{"compound": "Zr₂Pt₇Au", "space_group": "Amm2, #38", "method": "GGA-PBEsol", "shear modulus [GPa]": 96, "elastic modulus [GPa]": 254}
{"compound": "Y₃Pd₄Ga₂", "space_group": "C2/m, #12", "method": "r2SCAN meta-GGA", "shear modulus [GPa]": 18.5, "elastic modulus [GPa]": 52.3, "Poisson's ratio σ": 0.41, "calculated density [g/cc]": 7.70, "bulk modulus of elasticity [GPa]": 92.1, "universal elastic anisotropy (AU)": 2.1}
{"compound": "WNiPt", "space_group": "Imm2", "method": "r2SCAN meta-GGA", "shear modulus [GPa]": 126, "elastic modulus [GPa]": 331, "Poisson's ratio σ": 0.31, "calculated density [g/cc]": 17.6, "bulk modulus of elasticity [GPa]": 297, "universal elastic anisotropy (AU)": 0.89}
{"compound": "arsenic telluride (As₂Te₃)", "space_group": "P6₃, #173", "method": "r2SCAN+D4", "shear modulus [GPa]": 7, "elastic modulus [GPa]": 18}
{"compound": "La2NiRhB2N2", "space_group": "P-4m2", "method": "r2SCAN meta-GGA", "shear modulus [GPa]": 75.1, "elastic modulus [GPa]": 196, "Poisson's ratio σ": 0.31, "calculated density [g/cc]": 7.54, "bulk modulus of elasticity [GPa]": 168, "universal elastic anisotropy (AU)": 0.29}
{"compound": "Sc3Ni4Al2", "space_group": "C2/m", "method": "r2SCAN meta-GGA", "shear modulus [GPa]": 42.6, "elastic modulus [GPa]": 113, "Poisson's ratio σ": 0.33, "calculated density [g/cc]": 5.04, "bulk modulus of elasticity [GPa]": 102, "universal elastic anisotropy (AU)": 0.96}
{"compound": "AgGaCl4", "space_group": "I-4", "method": "r2SCAN+rVV10", "shear modulus [GPa]": 3.0, "elastic modulus [GPa]": 8.3, "Poisson's ratio σ": 0.40, "calculated density [g/cc]": 3.31, "bulk modulus of elasticity [GPa]": 13.0, "universal elastic anisotropy (AU)": 3.0}
{"compound": "Sc2GeTe", "space_group": "P63/mmc", "method": "r2SCAN meta-GGA", "shear modulus [GPa]": 46.5, "elastic modulus [GPa]": 115, "Poisson's ratio σ": 0.24, "calculated density [g/cc]": 5.14, "bulk modulus of elasticity [GPa]": 73.4, "universal elastic anisotropy (AU)": 0.18}